| Compound | Space group | System | Theory | Remark | Adsorption energy of N by RPBE [eV] |
|---|---|---|---|---|---|
| Pr2Os3 intermetallic | Immm, orthorhombic | (001) slab | RPBE | - | -0.64 |
| TiTa2Nb2 intermetallic | C2/m, monoclinic | - | RPBE | - | -2.84 |
| HfZrN2 | P63/mmc | (10-10) surface | RPBE | - | -1.16 |
| hafnium zirconium oxide Hf2Zr2O | P4/mmm, tetragonal | (100) slab | RPBE | - | -3.40 |
| thallium cerium sulfide Tl5CeS4 | C2/m, monoclinic | (100) slab | RPBE | relaxed again to an a axis 23% longer than its try's | 1.96 |